First-principles data

Formula, Symmetry, Functional, Remark, Result
NiFe₇, "Im3̄m, #229", MACE-MPA-0 (machine-learned potential), -, unit-cell volume 189.1 Å³; number of atoms in the cell 16
Al₃PtY₂, "R3̄m, #166", GGA-PBEsol, -, "unit-cell volume (hexagonal axes, 18 atoms) 340.7 Å³"
PtIrGe₆S₂, "P1̄, #2", r2SCAN meta-GGA, -, unit-cell volume (Z = 1) 192.8 Å³; volume per atom 19.28 Å³
galenobismutite (Bi₂PbS₄), -, HSE06 hybrid DFT, it relaxed far from the starting structure, unit-cell volume (28 atoms) 733.6 Å³
Ga₄CuPt₂Ba, "R3̄m, #166", GGA-PBEsol, -, unit-cell volume (hexagonal axes) 450.7 Å³; number of formula units Z 3
Cu₂TaScCa, "I4̄m2, #119", r2SCAN meta-GGA, -, unit-cell volume 201.5 Å³; number of atoms in the cell 10
Ga₅PAs₂Sb₂, "R3m, #160", PET-OMat-S (machine-learned potential), -, unit-cell volume (hexagonal axes) 768.8 Å³; number of formula units Z 3; volume per atom 25.63 Å³
K2SnCl6, Fm-3m, SevenNet-l3i5 (machine-learned potential), -, unit-cell volume 1074 Å³; number of formula units Z 4
MnMgBi₂O₆, "P2₁/c, #14", r2SCAN+U, -, unit-cell volume 472.0 Å³; number of atoms in the cell 40; volume per atom 11.80 Å³
PbBePAs, "I2₁2₁2₁, #24", PET-OMat-S (machine-learned potential), -, unit-cell volume (Z = 4) 360.2 Å³; volume per atom 22.51 Å³
ZnAgSc₂, "Pmma, #51", PET-OMat-S (machine-learned potential), -, unit-cell volume 156.8 Å³; number of atoms in the cell 8
Ag₂RbSe₂, "P4/mmm, #123", GGA-PBEsol, -, unit-cell volume (Z = 2) 247.6 Å³
Al₂Mn₅Si₃, "C2/m, #12", r2SCAN meta-GGA, -, unit-cell volume 252.0 Å³; number of atoms in the cell 20; volume per atom 12.60 Å³
InI, Fm-3m, r2SCAN meta-GGA, -, unit-cell volume (8 atoms) 339.4 Å³
MnP-type RhSb, -, r2SCAN meta-GGA, -, unit-cell volume (Z = 4) 149.0 Å³
TaW2N3, R32, PET-OMat-S (machine-learned potential), -, "unit-cell volume (hexagonal axes, Z = 3) 190.6 Å³; volume per atom 10.59 Å³"
ordered InP₀.₁₂₅As₀.₈₇₅, "R3m, #160", GGA-PBEsol, -, "unit-cell volume (hexagonal axes, 48 atoms) 1336 Å³; volume per atom 27.83 Å³"
Sc₂YLaO₆, "R3, #146", RPBE, -, unit-cell volume (hexagonal axes) 454.1 Å³; number of atoms in the cell 30
TlMoHf₂, "P4/mmm, #123", GGA-PBEsol, -, unit-cell volume (Z = 1) 78.92 Å³
Cs2Na2STe, P4mm, PBEsol+D3(BJ), -, unit-cell volume 190.3 Å³; number of formula units Z 1
Rb2PtSn3, P-62m, r2SCAN+rVV10, -, unit-cell volume (Z = 1) 216.4 Å³; volume per atom 36.06 Å³
Nb₆As₅P, "C2, #5", GGA-PBEsol, -, unit-cell volume 404.9 Å³; number of formula units Z 2
IrRuNiBa₃O₉, "P3̄m1, #164", r2SCAN+U, -, unit-cell volume (30 atoms) 407.7 Å³
LaIrZn, P-62m, SevenNet-0 (machine-learned potential), -, unit-cell volume 190.1 Å³; number of atoms in the cell 9; volume per atom 21.12 Å³
PbHfO3, R3m, DFT-LDA, -, unit-cell volume (hexagonal axes) 207.7 Å³; number of formula units Z 3
Al₂Os, "I4/mmm, #139", LAK, -, unit-cell volume (Z = 2) 83.52 Å³
PbSn₃Co₂, "Fmm2, #42", DFT-LDA, -, unit-cell volume 427.4 Å³; number of atoms in the cell 24; volume per atom 17.81 Å³
MgGe₂Se₅, "P222₁, #17", r2SCAN+rVV10, -, unit-cell volume 860.5 Å³; number of formula units Z 4
Pd2NiIn4, R-3m, HSE06 hybrid DFT, -, "unit-cell volume (hexagonal axes, Z = 3) 426.5 Å³; volume per atom 20.31 Å³"
MgV2O6, P-1, r2SCAN+U, -, unit-cell volume (18 atoms) 320.4 Å³
SnZn₄GeSi₂N₈, "P1, #1", SevenNet-l3i5+D3(BJ) (machine-learned potential), -, unit-cell volume 182.7 Å³; number of atoms in the cell 16; volume per atom 11.42 Å³
SnRuSe4, Cmmm, MACE-MPA-0 (machine-learned potential), -, unit-cell volume (12 atoms) 307.3 Å³